We ran PBEsol on CoCu₂Al in #123 and found that its formation energy from the elements is -0.21 eV atom⁻¹.
When TeO₂ in #52 is calculated with r²SCAN+D4, the total magnetic moment per atom is 0.00 Bohr magnetons per atom.